First-principles data

Ca5CuO6 (No. 12) / r2SCAN+U / volume 13 Å³ per atom
AgMgAsO4 (No. 82), Li incorporated on the Mg sublattice / r2SCAN with HSE06 band edges (remark: further charges may be stable) / transition level above valence band (0/-1) 1.58 eV / transition level below conduction band (0/-1) 1.94 eV
Ge(PO4)F (No. 62) / r2SCAN shifted to the HSE06 gap / refractive index at long wavelengths 1.64 / electronic permittivity 2.69 / refractive index at 589 nm 1.65 / birefringence at long wavelengths 0.038 / birefringence at 589 nm 0.042 / Abbe number 76
N3I (No. 36), P = 4 GPa / HSE06+D3 / mean electron effective mass 3.06 electron masses
Cr3Pt (Pm-3n) / DFT (r2SCAN) / density 10.45 g/cm³ / energy above competing phases 93 meV/atom / cohesive energy 4.18 eV/atom / states at Fermi level 0.59 per eV per atom
C4H12O3Si (No. 14) / r2SCAN+rVV10 shifted to the HSE06 gap / refractive index at 589 nm (along b) 1.56 / refractive index at 589 nm (at 27° from a) 1.57 / refractive index at 589 nm (at 18° from c) 1.59
MgMn5Se6 (C2/m) / DFT (r2SCAN) / Curie Weiss temperature -304 K
FeTa2F12 (P-1) / r2SCAN+U+rVV10 / shear modulus 14.9 GPa / Young's modulus 36.8 GPa / Poisson ratio 0.24 / density 5.36 g/cm³ / hydrostatic bulk modulus 23.0 GPa / universal anisotropy index 0.82
RuSbAs (No. 31) / DFT (r2SCAN) / elastic constant (C11) 234 GPa / elastic constant (C12) 38.7 GPa / elastic constant (C13) 90.6 GPa / elastic constant (C22) 331 GPa / elastic constant (C23) 94.9 GPa / elastic constant (C33) 281 GPa
AsS (C2/c) / DFT-LDA (remark: doubtful) / mean electron effective mass 0.44 electron masses
Y8Ru3Au2 (No. 65) / DFT (r2SCAN) / colour CIELAB (L*) 77 / colour CIELAB (a*) -2 / colour CIELAB (b*) 4 / colour CIELAB (C*) 4
LiCoPdO4 (No. 74) / r2SCAN+U / gap slope with pressure 3.4 meV/GPa / theoretical gap slope with log volume -0.49 eV / theoretical least direct gap slope with log volume -0.49 eV / hydrostatic bulk modulus 146 GPa
CoIr2Ga3 (P4/mmm) / DFT (r2SCAN) / absorption of a small sphere in water (400 to 700 nm) 16 μm²/μm³ / absorption of a small sphere in water (700 to 1350 nm) 5.7 μm²/μm³
KNO2 (No. 14) / r2SCAN shifted to the HSE06 gap / onset of direct absorption at 1 per μm 4.59 eV / theoretical onset above band gap 0.10 eV / onset of direct absorption at 10 per μm 6.67 eV / direct absorption at 589 nm 0.00 per μm / efficiency of an ideal solar cell 0.5 μm thick by direct absorption 0.0 %
rock-salt ZrC (Fm-3m), neutral Zr vacancy, Zr-rich / DFT (r2SCAN) / unrelaxed formation energy 10.42 eV / change of net moment 0.0 μB
Ba3MoN4 (No. 61) / DFT (r2SCAN) / electrons per atom (filled shells, Ba 5p) 5.9 / band centre from the valence band top (filled shells, Ba 5p) -11.86 eV / electrons per atom (filled shells, Mo 4d) 4.2 / band centre from the valence band top (filled shells, Mo 4d) -2.83 eV / electrons per atom (filled shells, N 2p) 4.4 / band centre from the valence band top (filled shells, N 2p) -1.39 eV